Calculated properties

We ran DFT-r2SCAN on calcium gallogermanate (space group No. 5) (remark: signs depend on the cell's orientation) and found that its second-harmonic generation coefficient d22 is -1.44 pm/V, its second-harmonic generation coefficient d16 is 1.30 pm/V, its second-harmonic generation coefficient d23 is 0.06 pm/V and its second-harmonic generation coefficient d14 is -0.04 pm/V.

We ran DFT-r2SCAN on Ca4 Ge1 Se5 (space group No. 79) (remark: signs depend on the cell's orientation) and found that its second-harmonic generation coefficient d33 is 41.5 pm/V and its second-harmonic generation coefficient d31 is 7.20 pm/V.

We ran DFT-r2SCAN on Ba3 O9 Sc2 Te1 (space group No. 186) (remark: signs depend on the cell's orientation) and found that its second-harmonic generation coefficient d31 is -0.63 pm/V and its second-harmonic generation coefficient d33 is -0.35 pm/V.

We ran DFT-r2SCAN on O1 Se1 Sr1 Zn1 (space group No. 186) (remark: signs depend on the cell's orientation) and found that its second-harmonic generation coefficient d33 is -5.35 pm/V and its second-harmonic generation coefficient d31 is -0.84 pm/V.